calcium nickel silicide CaNi3Si2 (space group P6/mmm), -2% biaxial strain in the (10-10) plane by PET-OMat-S (machine-learned potential) -> volume 13.7 Å³/atom
ordered Ta4Al0.5Ga0.5Ge (space group P422), +1.2% biaxial strain in the (001) plane by r²SCAN (remark: doubtful) -> energy relative to the unstrained cell 5.822 meV/atom
PtSe2Cl6 (space group P-1) by rVV10 (remark: doubtful) -> hole mass (harmonic mean over directions) 1.164 m_e
Bi2Cd2O7 (space group Fd-3m) by r²SCAN -> energy of formation -1.03 eV/atom